First-principles data

DFT (r2SCAN) gives a Zr2CoS4(010) slab [No. 8] (7.2 Å film) a surface ionization energy of 4.67 eV.

DFT (r2SCAN) predicts that RbNb3O6(TeO3)2 [Pbcm] has an energy above hull of 0.0 meV/atom, a cohesive energy of 5.54 eV/atom, a density of 5.08 g/cm³ and a formation energy with spin-orbit coupling of -2.277 eV/atom.

HSE06+D3 gives C2H7N3O2 [No. 2] (at 2 GPa) a theoretical band gap of 5.06 eV.

DFT (r2SCAN) predicts that ZnGa2STe2Se [No. 1] (-1.6% biaxial strain in the (100) plane) has a lattice constant a of 5.825 Å, a lattice constant b of 5.739 Å, a lattice constant c of 6.753 Å, a density of 5.163 g/cm³, a mean distance to the nearest neighbour of 2.417 Å and a shortest distance from S to its first shell of neighbours of 2.304 Å.

DFT (r2SCAN) gives La4Ag3Au [No. 123] an electrons per atom (filled shells, La 5d) of 2.2, a band centre from the Fermi level (filled shells, La 5d) of -1.89 eV, an electrons per atom (filled shells, La 4f) of 0.2, a band centre from the Fermi level (filled shells, La 4f) of -1.66 eV, an electrons per atom (filled shells, Ag 4d) of 9.7 and a band centre from the Fermi level (filled shells, Ag 4d) of -5.04 eV.

r2SCAN+U+rVV10 gives Na3MoCl6 (sodium hexachloromolybdate(III)) [No. 163] a mean Bader basin volume (Na) of 9.2 Å³, a mean Bader basin volume (Mo) of 14.1 Å³ and a mean Bader basin volume (Cl) of 33.1 Å³.

r2SCAN+U+rVV10 gives TlFeScCl6 [No. 5] a sizes of spin moments (with spin-orbit coupling, Fe) of 3.62 μB.

DFT (r2SCAN) gives Na3Ag3W2O6F6 [No. 148] a mean Bader charge (Na) of 0.91 e, a mean Bader charge (Ag) of 0.75 e, a mean Bader charge (W) of 3.10 e, a mean Bader charge (O) of -1.07 e and a mean Bader charge (F) of -0.80 e.

DFT (r2SCAN) predicts that Ir5In7 [No. 107] has a states at the Fermi level of 0.64 per eV per atom.

DFT (r2SCAN) predicts that YScMg2Au4 [No. 166] has an absorption of a small sphere in water (400 to 700 nm) of 31 μm²/μm³ and an absorption of a small sphere in water (700 to 1350 nm) of 3.0 μm²/μm³.

r2SCAN with HSE06 band edges gives a vacancy on the oxygen sublattice in Ca11Al14O32 [No. 5] (site 4c at 0.22 0.3 0.63, in the growth that favours it most) (remark: further charges may be stable) a formation energy with Fermi level in mid gap of -0.42 eV.

DFT (r2SCAN) gives LaAlN2 [No. 33] (remark: without LO-TO splitting) a highest zone-center phonon of 775 cm-1.

hybrid DFT (HSE06) predicts that a strontium-on-gallium antisite in Sr3GaN3 [No. 176] has a transition level above valence band (+1/0) of 0.65 eV, a transition level below conduction band (+1/0) of 0.78 eV, a transition level above valence band (0/-1) of 0.97 eV and a transition level below conduction band (0/-1) of 0.45 eV.

r2SCAN+rVV10 gives Ba2CaIn2P4 [No. 12] a rms displacement at 298 K (Ba, a) of 0.109 Å, a rms displacement at 298 K (Ba, b) of 0.110 Å, a rms displacement at 298 K (Ba, c) of 0.108 Å, a rms displacement at 298 K (Ca, a) of 0.115 Å, a rms displacement at 298 K (Ca, b) of 0.095 Å and a rms displacement at 298 K (Ca, c) of 0.100 Å.

r2SCAN+U+rVV10 gives CoSbO2(PO4) [No. 14] a largest atomic moment of 2.57 μB, a magnetisation of 0.00 T and a lead of parallel spins over the best other order of -1 meV per magnetic atom.

DFT (r2SCAN) predicts that BeGaBO4 [No. 146] (temperature: 300) has a lattice thermal conductivity in its best direction at 300 K by the Boltzmann equation in r2SCAN of 27.13 W/(m K), a mean lattice thermal conductivity with one isotope of each element at 300 K by the Boltzmann equation in r2SCAN of 21.55 W/(m K), a share of the heat-carrying phonons' scattering that is by four-phonon collisions at 300 K by the Boltzmann equation in r2SCAN of 3.5 %, a free path beyond which half of the heat is carried at 300 K by the Boltzmann equation in r2SCAN of 197.4 nm, a lattice thermal conductivity along a at 300 K by the Boltzmann equation in r2SCAN of 18.37 W/(m K) and a lattice thermal conductivity along b at 300 K by the Boltzmann equation in r2SCAN of 18.37 W/(m K).

DFT (r2SCAN) predicts that RhCu2Au [No. 123] has a nearest neighbours (Rh–Cu) of 2.59 Å and a nearest neighbours (Cu–Au) of 2.71 Å.

DFT (r2SCAN) predicts that RbGeB3O7 [No. 33] has a powder d of 0.62 pm/V, a largest d with pump and harmonic polarised alike of 1.19 pm/V and a Miller ratio of 0.197 pm/V.

DFT (r2SCAN) gives U3Fe4Ge4 [No. 71] a formation energy of -0.29 eV/atom.

DFT (r2SCAN) gives GdCuPb [No. 186] a magnetic moment of 0.00 μB/atom.

DFT (r2SCAN) gives SrS4O13 [No. 15] a field gradient Vzz (Sr) of 3.94 ×10²¹ V/m², a field gradient's asymmetry (Sr) of 0.72, a quadrupole coupling size (Sr) of 29.1 MHz and a highest NQR line (Sr) of 4.64 MHz.

DFT (r2SCAN) gives ZrMnGe [No. 186] a density of 7.08 g/cm³, an energy above competing phases of 208 meV/atom, a cohesive energy of 4.77 eV/atom and a states at Fermi level of 0.44 per eV per atom.

r2SCAN and r2SCAN+rVV10 gives Ag3NbS4 [P-43m] an electronic permittivity of 4.83, an ionic permittivity of 0.37, a refractive index of 2.20, a birefringence of 0.000, a reflectance below the gap of 0.140 and an electronic polarisability of 28.7 Å³ per formula unit.

DFT (r2SCAN) gives Hf3PdAu2Al3 [No. 189] a mean Bader charge (Hf) of 1.72 e, a mean Bader charge (Pd) of -3.27 e, a mean Bader charge (Au) of -3.08 e and a mean Bader charge (Al) of 1.43 e.